DFT results

| Compound | Symmetry | Method | Remark | Net magnetic moment [μB per formula unit] |
|---|---|---|---|---|
| stillwellite-type PrGeBO5 | P31, no. 144 | HSE06 | 4f moments left out | 0.00 |
| LaMgRu | Cmce, no. 64 | r²SCAN | - | 0.00 |